First-principles data

Ni6MnGeTe in No. 38 by r2SCAN+rVV10 → volume of the conventional unit cell (36 atoms) 477.7 Å³
MoSrS4 in No. 141 by r²SCAN → unit cell volume (24 atoms) 699.3 Å³, volume per atom 29.14 Å³
CrCa2O4 in No. 139 by PBEsol → unit cell volume 159.5 Å³, number of formula units Z 2
SnHg2SiAs4 in No. 82 by PET-OMAD-S (machine-learned potential) → unit cell volume 414.6 Å³, number of atoms in the cell 16
AgSrGe3 in No. 42 by HSE06 → unit cell volume (Z = 4) 441.3 Å³
SbAsAg2Se4 in No. 10 by r²SCAN → unit-cell volume (8 atoms) 181.3 Å³
Pd3Sn2 in Ibam by r²SCAN → conventional cell volume 375.0 Å³, number of atoms in the cell 20
Sc3GeS2 in No. 164 by PBEsol → unit cell volume 108.8 Å³, number of formula units Z 1
NpTlCsF6 in No. 149 by r2SCAN+U → unit-cell volume 226.8 Å³, number of formula units Z 1
NiCoRu2 in No. 10 by WC → conventional cell volume (4 atoms) 49.84 Å³
Pb2SnSi5 in No. 8 by r²SCAN → unit cell volume 420.5 Å³, number of formula units Z 2, volume per atom 26.28 Å³
La25Ti in P63/m by r²SCAN → cell volume V 1926 Å³, number of atoms in the cell 52, volume per atom 37.03 Å³
Tc2MnCaO6 in No. 146 by HSE06 → volume of the unit cell (hexagonal axes, 30 atoms) 340.2 Å³
Co3Mn in No. 221 by vdW-DF-C09 (remark: doubtful) → cell volume V (4 atoms) 40.07 Å³, volume per atom 10.02 Å³
CuO in F-43m by HISS → unit-cell volume 88.14 Å³, number of formula units Z 4
PdVPt2Ge2Si2 in No. 6 by MACE-MPA-0 (machine-learned potential) → unit cell volume 124.6 Å³, number of formula units Z 1